Computed values

Crystal & Space group & Method & Remark & Total magnetization per formula unit [Bohr magnetons] \\
\hline
Mo2Se5 & C2/m & r2SCAN+rVV10 & the magnetic order is undecided & 0.13 \\
Cs3Ga3Te2S4 & C2/c & r2SCAN+rVV10 & - & 0.00 \\
CsBI4 & Pnma & r2SCAN & - & 0.00 \\
Co5Ni3 & Pm-3m & r2SCAN & - & 11.45 \\
K3BaNb4O12 & Im-3m & r2SCAN & - & 0.00 \\
BaPdS3 & P63/mmc & optB86b-vdW & - & 0.00 \\
Rh8IrAg3Zn12 & I4/mmm & PBEsol & - & 0.00 \\
MnSb2 & Pnnm & r2SCAN & other calculations of this phase find no net moment & 2.04 \\